## Al2B2N2SbAs (Cm)
vdW-DF-cx results
unit cell volume (16 atoms): 218.6 Å³